Computed values

Within r2SCAN, In$_2$GaAlP$_3$Sb (space group Cm) (ε$_{biax}$ = -1% in the (001) plane) is found to have a volume of 24.8 Å3/atom.
CsAlS$_2$ (space group C2/c) was studied in r2SCAN-L, where its volume equals 30.6 Å3/atom.
Within HSE06, Cs$_3$AgF$_4$ (space group Immm) is found to have a volume of 25.2 Å3/atom.
Within r2SCAN, MoWN$_4$ (space group P$\bar{6}$m2) ((1+1) SL) is found to have a volume of 9.5 Å3/atom.
InGa$_2$BSb$_4$ (space group Pm) (ε$_{biax}$ = +1% in the (001) plane) was studied in PBEsol, where its volume equals 27.4 Å3/atom.
Within r2SCAN, GeSeS (space group P2$_1$/c) is found to have a volume of 27.5 Å3/atom.
InAl$_4$P$_4$As (space group R3m) (+2% uniaxial strain parallel to [1$\bar{1}$00]) was studied in MACE-MPA-0 (machine-learned potential), where its volume equals 22.5 Å3/atom.
Ni$_2$W$_2$Si$_3$Ge (space group P4mm) was studied in MACE-MPA-0 (machine-learned potential), where its volume equals 13.2 Å3/atom.